Simulation summary

r2SCAN, from the Fermi surface gives CaCu4Si3 [P4/mmm] an average Drude plasma frequency of 5.98 eV.